Simulation summary

When V2W3 [P-1] is calculated with r2SCAN, the V 3d orbital occupancy per atom is 3.9, the mean energy of the filled vanadium 3d states measured from the Fermi level is -1.54 eV, the W 5d orbital occupancy per atom is 5.0 and the mean energy of the filled tungsten 5d states measured from the Fermi level is -2.49 eV.
When a film of Mg (0001) on LiO (11-20), lattice match 3 is calculated with r2SCAN+rVV10 (remark: this method failed a lab check: work of separation), the ideal work of separation (W_sep) is 7.40 J/m^2.
When FeTiF6 [P-1, triclinic] is calculated with PBEsol (remark: not the ground state), the formation energy per atom is -2.85 eV atom⁻¹.
We ran r2SCAN on La2Pt3CuSi4 [P-4m2, tetragonal] and found that its worst-axis resistivity scaling figure of merit ρ0 × λ is 25.5 ×10⁻¹⁶ Ω m².
We ran r2SCAN+rVV10 with HSE06 band edges on the MgS (100)/Ag2ZnSnS4 (001) heterointerface and found that its hole barrier from the film into the substrate is -1.16 eV and its electron barrier from the substrate into the film is 1.35 eV.
When spinel CdIn2O4 [Fd-3m, cubic] is calculated with HSE06, the formation energy per atom is -1.51 eV atom⁻¹.
We ran r2SCAN on Ba2Mg4InGa3 [P-4m2, tetragonal] and found that its partial DOS of Ba 5d states at EF per eV and Ba atom is 0.75, its partial DOS of In 5s states at EF per eV and In atom is 0.053, its partial DOS of In 5p states at EF per eV and In atom is 0.58, its partial DOS of Ga 4s states at EF per eV and Ga atom is 0.038 and its partial DOS of Ga 4p states at EF per eV and Ga atom is 0.93.
When Bi4Au3O12 [Im-3] is calculated with r2SCAN, the absorption cross section per unit volume of a small sphere in water from 400 to 700 nm is 14 μm²/μm³ and the absorption cross section per unit volume of a small sphere in water from 700 to 1350 nm is 13 μm²/μm³.
We ran r2SCAN on VFe4Ir [C2/m, monoclinic] and found that its shear modulus is 102 GPa, its Young's modulus is 259 GPa, its Poisson's ratio is 0.27, its mass density is 10.3 g/cc, its bulk modulus −V(∂P/∂V) is 187 GPa and its universal anisotropy is 0.56.
When selenium-site fluorine in Hg2P2Se6 [C2/c, monoclinic] (8f site at (0.21, 0.11, 0.16), most favorable growth conditions for the defect) is calculated with r2SCAN+rVV10 with HSE06 band edges, the energy of formation for net charge +1 with the electron chemical potential at the VBM is -0.06 eV and the energy of formation for net charge -1 with the electron chemical potential at the VBM is 2.69 eV.
We ran HSE06+SOC on TlCu3Se2 [C2/m, monoclinic] and found that its intrinsic thermopower at 300 K is -142 μV K⁻¹, its intrinsic thermopower at 600 K is -135 μV K⁻¹ and its intrinsic thermopower at 900 K is -136 μV K⁻¹.
When Pd4Pt5Cu2 [C2/m, monoclinic] is calculated with r2SCAN, the average interband ε₂ between 800 and 2500 nm is 87.
We ran r2SCAN on Ca2Bi2O7 [Imma, orthorhombic] and found that its mass density is 6.52 g/cc, its decomposition energy (negative if stable) is -19 meV/atom and its cohesion energy is 4.46 eV atom⁻¹.
We ran LDA on ZrIn3 [I4/mmm, tetragonal] and found that its volume is 20.9 Å³/atom.
We ran r2SCAN on Cu4GaGe [Imma, orthorhombic] and found that its imaginary part of the dielectric constant due to interband transitions at 3 eV is 16 and its imaginary part of the dielectric constant due to interband transitions at 5 eV is 7.5.
When electrons in the conduction band of chalcopyrite CdGeAs2 is calculated with HSE06+SOC, the maximum PF/τ at 900 K with a Seebeck coefficient of at least 100 μV/K in magnitude is 4.0 ×10¹⁰ W/(m K² s).
We ran r2SCAN+SOC on holes in TiCoP [Pnma] (remark: The undoped crystal's own electrons and holes change the coefficient by 10 μV/K or more up to 10²¹ per cm³ at 300 K, up to 10²¹ at 600 K and up to 10²¹ at 900 K, and the second set's often at heavier doping and lower temperature too. Those values, of which some even have their sign reversed, hang on the overlap, and on giving electrons and holes the same relaxation time. r2SCAN can close a real gap. HSE06 gives these bands no gap) and found that its peak thermoelectric power factor per relaxation time at 300 K is 7.6 ×10¹⁰ W/(m K² s), its peak thermoelectric power factor per relaxation time at 600 K is 3.9 ×10¹⁰ W/(m K² s) and its peak thermoelectric power factor per relaxation time at 900 K is 1.4 ×10¹⁰ W/(m K² s).
When Y6Ni2Al [Immm, orthorhombic] is calculated with r2SCAN, the worst-axis resistivity scaling figure of merit ρ0 × λ is 40.1 ×10⁻¹⁶ Ω m².
We ran r2SCAN+U on CsFeP2O7 [P2_1/c, monoclinic] and found that its max. atomic-sphere spin moment ms is 4.09 μB and its E(best non-AM order) − E(best AM order) is -0.1 meV per magnetic atom.
When GdInO2 [P3m1] is calculated with r2SCAN, the formation energy per atom is -2.66 eV atom⁻¹.
We ran r2SCAN on NbZn7 [Fm-3m, cubic] and found that its computed Eg is 0.00 eV.
When Zr4Cu3Zn [P4/mmm, tetragonal] is calculated with r2SCAN, the worst-axis resistivity scaling figure of merit ρ0 × λ is 19.6 ×10⁻¹⁶ Ω m² and the spin polarization P of the electric current is -42 %.
We ran r2SCAN+rVV10 on CuRe2O8·4H2O [P-1, triclinic] and found that its hole mass 17° off [111] is 12 m0 and its hole mass 10° off [10−1] is 47 m0.
When the (001) surface of FeB-type YbCu (YbCu-terminated, with YbCu beneath) is calculated with r2SCAN, the half the trace of the surface stress tensor (tensile positive) is 0.5 N/m.
When the (10-11) surface of C14 NbFe2 (Nb-terminated, with Fe beneath and, on the other side, Nb-terminated, with 2 Fe beneath) is calculated with r2SCAN, the avg. surface energy γs is 2.74 J/m^2 and the directionally averaged mean tensile surface stress f is 1.6 N/m.
When La2PS [P4/mmm, tetragonal] is calculated with r2SCAN+rVV10, the shear modulus is 48.4 GPa, the Young's modulus is 122 GPa, the Poisson's ratio is 0.26, the mass density is 5.36 g/cc, the bulk modulus −V(∂P/∂V) is 83.5 GPa and the universal anisotropy is 1.2.
When NiPdCu3 [P-1] is calculated with r2SCAN, the principal EFG component Vzz at the Ni site is 2.85 ×10²¹ V/m², the (Vxx − Vyy)/Vzz at the Ni site is 0.30, the Ni NQCC (absolute value) is 11.2 MHz, the max. NQR freq. (Ni) is 5.67 MHz, the principal EFG component Vzz at the Pd site is -1.94 ×10²¹ V/m² and the (Vxx − Vyy)/Vzz at the Pd site is 0.22.
When Cu2BeSnS4 [I-42m] (at 600 K) is calculated with r2SCAN, the frequency at 50% cumulative lattice thermal conductivity is 39 cm^-1 and the frequency at 90% cumulative lattice thermal conductivity is 74 cm^-1.
When Gd2InGe2 [P4/mbm, tetragonal] is calculated with r2SCAN, the ħω_p (intraband, unscreened) is 3.02 eV, the lowest plasmon energy is 14.24 eV, the solar energy absorption of an opaque layer is 46 %, the VLT (10 nm film) is 21 %, the hyperbolic bandwidth is 0.00 eV and the average interband ε₂ between 800 and 2500 nm is 29.
We ran r2SCAN on Ag2Ni3Mn3FePd(AsO4)2(PO4)4 [C2, monoclinic] and found that its shear modulus is 45 GPa and its Young's modulus is 120 GPa.
When Mg2In3 [R-3m, rhombohedral] is calculated with PBEsol, the volume is 23.4 Å³/atom.
When Ba2MgMo4(P2O7)4 [P1, triclinic] is calculated with r2SCAN+U, the Ba 5p orbital occupancy per atom is 6.0, the VBM-referenced center of mass of the occupied Ba 5p partial DOS is -12.84 eV, the Mo 4d orbital occupancy per atom is 4.2, the VBM-referenced center of mass of the occupied Mo 4d partial DOS is -2.69 eV, the P 3p orbital occupancy per atom is 1.0 and the VBM-referenced center of mass of the occupied P 3p partial DOS is -7.26 eV.